Sr₂Au₃Si (R3̄m) by r2SCAN-L -> unit cell volume (hexagonal axes, 18 atoms) 405.3 Å³
SnCdO₂ (P4mm) by r2SCAN+D3(BJ) -> unit cell volume 66.64 Å³, number of atoms in the cell 4